Simulation summary

We ran r2SCAN+rVV10 on BaPdScSe₃ (space group #62) and found that its ΔE_hull is 51 meV per atom, its cohesive energy is 4.83 eV/atom, its electronic density of states at the Fermi level N(EF) is 0.30 per eV per atom, its unrenormalised electronic heat capacity coefficient is 4.20 mJ/(mol K²) and its ρ is 5.86 g/cm³.
We ran r2SCAN+rVV10 on HfTe (space group #129) and found that its ΔE_hull is 12 meV per atom, its cohesive energy is 5.40 eV/atom, its electronic density of states at the Fermi level N(EF) is 0.56 per eV per atom, its unrenormalised electronic heat capacity coefficient is 2.62 mJ/(mol K²), its ρ is 10.27 g/cm³ and its formation enthalpy with spin-orbit coupling is -0.799 eV/atom.
We ran PBEsol+DMFT on Ta₂ZrMoP₄ (space group #156) and found that its Sommerfeld coefficient is 5.560 mJ/(mol K²).
We ran DFT-r2SCAN on U₄PSe₃ (space group #10) and found that its ΔE_hull is 0.0 meV per atom, its cohesive energy is 5.56 eV/atom, its electronic density of states at the Fermi level N(EF) is 0.54 per eV per atom, its unrenormalised electronic heat capacity coefficient is 10.16 mJ/(mol K²), its ρ is 10.28 g/cm³ and its formation enthalpy with spin-orbit coupling is -1.431 eV/atom.
We ran PBEsol+DMFT on BaRu2S4O2 (space group C2) (on the lattice of CaRu2S4O2) and found that its Sommerfeld coefficient is 5.265 mJ/(mol K²).
We ran PBEsol+DMFT on TiNb₂Mo (space group #225) and found that its Sommerfeld coefficient is 17.000 mJ/(mol K²).
When MnPd₆Al₅ (space group #65) is calculated with DFT-r2SCAN, the ΔE_hull is 25 meV per atom, the cohesive energy is 4.65 eV/atom, the electronic density of states at the Fermi level N(EF) is 0.32 per eV per atom, the unrenormalised electronic heat capacity coefficient is 8.9 mJ/(mol K²) and the ρ is 7.99 g/cm³.
We ran DFT-r2SCAN on LaIrAl (space group Pnma) and found that its ΔE_hull is 15 meV per atom, its cohesive energy is 5.76 eV/atom, its electronic density of states at the Fermi level N(EF) is 0.57 per eV per atom, its unrenormalised electronic heat capacity coefficient is 4.05 mJ/(mol K²), its ρ is 9.46 g/cm³ and its formation enthalpy with spin-orbit coupling is -0.862 eV/atom.
We ran DFT-r2SCAN on Sc₄Se₅S (space group #12) and found that its S_vib at 50 K is 32 J/(mol K), its S_vib at 100 K is 110 J/(mol K), its S_vib at 200 K is 243 J/(mol K), its S_vib at 298 K is 334 J/(mol K), its S_vib at 600 K is 502 J/(mol K) and its S_vib at 1000 K is 628 J/(mol K).
We ran DFT-r2SCAN on Y3IrAgAuIn3 (space group P-6) and found that its ΔE_hull is 0.0 meV per atom, its cohesive energy is 4.43 eV/atom, its electronic density of states at the Fermi level N(EF) is 0.50 per eV per atom, its unrenormalised electronic heat capacity coefficient is 10.53 mJ/(mol K²), its ρ is 9.16 g/cm³ and its formation enthalpy with spin-orbit coupling is -0.773 eV/atom.
We ran r2SCAN+rVV10 on TaNiS5 (space group Cmcm) and found that its S_vib at 50 K is 12.6 J/(mol K), its S_vib at 100 K is 45.5 J/(mol K), its S_vib at 200 K is 119.7 J/(mol K), its S_vib at 298 K is 177.8 J/(mol K), its S_vib at 600 K is 291.9 J/(mol K) and its S_vib at 1000 K is 379.4 J/(mol K).
We ran r2SCAN+rVV10 on CuSb2Xe4F20 (space group I-4) and found that its isochoric heat capacity CV at T = 50 K is 200 J/(mol K), its isochoric heat capacity CV at T = 100 K is 340 J/(mol K), its isochoric heat capacity CV at T = 200 K is 494 J/(mol K), its isochoric heat capacity CV at T = 298 K is 567 J/(mol K), its isochoric heat capacity CV at T = 600 K is 643 J/(mol K) and its isochoric heat capacity CV at T = 1000 K is 662 J/(mol K).
We ran PET-OMat, harmonic, at constant volume, on a structure that the potential relaxed and DFT didn't on La₃Y₂Si₅ (space group #12) and found that its constant-volume heat capacity CV at 298 K (MLIP, harmonic approximation) is 232 J/(mol K).
When Si₂BAs (space group #122) is calculated with DFT-r2SCAN, the isochoric heat capacity CV at T = 50 K is 8.0 J/(mol K), the isochoric heat capacity CV at T = 100 K is 27.2 J/(mol K), the isochoric heat capacity CV at T = 200 K is 57.2 J/(mol K), the isochoric heat capacity CV at T = 298 K is 74.0 J/(mol K), the isochoric heat capacity CV at T = 600 K is 91.6 J/(mol K) and the isochoric heat capacity CV at T = 1000 K is 96.8 J/(mol K).
We ran DFT-r2SCAN on Ce2NdTb3N6 (space group C2/m) and found that its ΔE_hull is 10 meV per atom, its electronic density of states at the Fermi level N(EF) is 0.34 per eV per atom, its unrenormalised electronic heat capacity coefficient is 9.6 mJ/(mol K²), its ρ is 8.67 g/cm³ and its net magnetization M excluding the 4f moments of neodymium and terbium is 0.00 μB per formula unit.
We ran DFT-r2SCAN on WMoNi2 (space group Pm) and found that its ΔE_hull is 79 meV per atom, its cohesive energy is 5.69 eV/atom, its electronic density of states at the Fermi level N(EF) is 0.87 per eV per atom, its unrenormalised electronic heat capacity coefficient is 8.24 mJ/(mol K²), its ρ is 12.71 g/cm³ and its formation enthalpy with spin-orbit coupling is 0.041 eV/atom.